When stannite Cu2HgGeTe4 in I-42m is calculated with HSE06 hybrid DFT, the calculated direct gap E_g^dir is 0.42 eV, the calculated energy gap including spin-orbit interaction is 0.18 eV, the density is 6.56 g/cm3 and the decomposition energy ΔE_d (compound minus competing phases) is -13 meV per atom. In the lab, Cu2HgGeTe4 (I-42m) shows a density of 6.783 g/cm³ (stannite, 300 K, X-ray).
We ran r2SCAN meta-GGA on Th5Pt2In4 in Pbam (remark: the magnetic order is undecided) and found that its maximum local magnetic moment is 0.14 Bohr magnetons, its volume magnetization μ_0M is 0.02 T and its spin polarization ratio at the Fermi energy (absolute value) is 6 %.
When a sheet of 16H polytype of CdI2 in P63mc (2 layers) is calculated with DFT-LDA, the cleavage energy E_cl is 0.12 J/m².
We ran GGA-PBEsol on YSc2InN4 in P2/m and found that its lowest optical phonon frequency at Γ (imaginary shown as negative) is 113.5 cm⁻¹.
We ran r2SCAN meta-GGA on ordered In0.4Al0.6N in P63mc and found that its ΔH_f is -0.89 eV per atom.
When an α-FeSi2/Ge(110) stack is calculated with r2SCAN meta-GGA, the interface energy E_int is 1.39 J/m².
When Zr5Bi3N in P63/mcm is calculated with r2SCAN meta-GGA, the incompressibility is 109 GPa.
When Bi2Sn5S8 in P-3m1 is calculated with r2SCAN+rVV10, the real dielectric function ε_1(633 nm) is 21 and the ε″(633 nm) is 20.